First-principles data

[HSE06 with spin–orbit coupling] LaLuO₃ (lanthanum lutetium oxide) in R3̄, CB electrons: thermopower at 300 K for a doping level of 1e+18 cm⁻³ = -418 μV/K, thermopower at 300 K for a doping level of 1e+19 cm⁻³ = -227 μV/K, thermopower at 300 K for a doping level of 1e+20 cm⁻³ = -79 μV/K, thermopower at 300 K for a doping level of 1e+21 cm⁻³ = -63 μV/K
[r2SCAN meta-GGA] Pd1 Rh3 Sn2 in Cmmm: total DOS at the Fermi energy calculated with SOC = 0.58 per eV per atom
[r2SCAN meta-GGA] Ge2 Hf3 P1 in Immm: elastic modulus c11 = 230 GPa, elastic modulus c12 = 40.9 GPa, elastic modulus c13 = 125 GPa, elastic modulus c22 = 311 GPa, elastic modulus c23 = 40.6 GPa, elastic modulus c33 = 232 GPa
[r²SCANh] Ag1 As1 O1 Th1 in P4/nmm: magnetization M = 0.00 μB/atom